Compound; Space group; Case; Functional; Interstitial Cu migration barrier along the lowest-energy path [eV]
BiSbO4; Pnna; ion: Cu, by: interstitial, directions: 1; r²SCAN (on a learned potential's structures, which DFT didn't relax again where its forces were small, with any size correction from that potential's own relaxations); 0.648
PaVO5; No. 57; ion: Cu, by: interstitial, directions: 1; r²SCAN (on a learned potential's structures, which DFT didn't relax again where its forces were small, with any size correction from that potential's own relaxations); 0.952